Calculated properties

FeCo (space group P-6m2, hexagonal) by DFT (r2SCAN) -> unit-cell volume 22.95 Å³, number of atoms in the cell 2
La3O8 (space group P-31m, trigonal) by DFT (r2SCAN) -> unit-cell volume (11 atoms) 189.0 Å³
CsGe2Br5 (space group Cm, monoclinic) by HSE06+D3 -> unit-cell volume 523.0 Å³, number of atoms in the cell 16
AcLu3O4Se2 (space group Cm) by DFT (PBEsol) -> unit-cell volume 350.3 Å³, number of atoms in the cell 20
SbS2 (space group C2/m) by PET-MAD-S 1.6+D3(BJ) (machine-learned potential) -> unit-cell volume (24 atoms) 573.3 Å³
Zr2SiB2 (space group P-6m2, hexagonal) by DFT (PBE) -> unit-cell volume 68.65 Å³, number of formula units Z 1
delafossite copper scandium oxide (space group R-3m, rhombohedral) by DFT (PBEsol) -> unit-cell volume (hexagonal axes) 151.3 Å³, number of atoms in the cell 12
MnLa2SrO6 (space group C2/c, monoclinic) by r2SCAN+U -> unit-cell volume 584.8 Å³, number of atoms in the cell 40, volume per atom 14.62 Å³
ordered ScW0.5Mo0.5 (space group P4mm, tetragonal) by DFT (PBEsol) -> unit-cell volume (4 atoms) 76.13 Å³, volume per atom 19.03 Å³
Co2MnP (space group Fm-3m, cubic) by DFT (r2SCAN) -> unit-cell volume 174.1 Å³, number of atoms in the cell 16
Ca2H3Br (space group P-3m1, trigonal) by hybrid DFT (HSE06) -> unit-cell volume 90.92 Å³, number of formula units Z 1, volume per atom 15.15 Å³
AgCo2CrS4 (space group C2/m) by DFT (r2SCAN) -> unit-cell volume 303.0 Å³, number of formula units Z 2
KNaB10C2 (space group I4/m) by DFT (r2SCAN) -> unit-cell volume 546.6 Å³, number of formula units Z 4
PtAg3Yb4Sb4 (space group P-43m, cubic) by PET-OMat-S (machine-learned potential) -> unit-cell volume 297.6 Å³, number of formula units Z 1
In (space group I4/mmm) by DFT (r2SCAN) -> unit-cell volume (2 atoms) 52.41 Å³
GaIr2Ti (space group Fm-3m, cubic) by DFT (r2SCAN) -> unit-cell volume (Z = 4) 231.2 Å³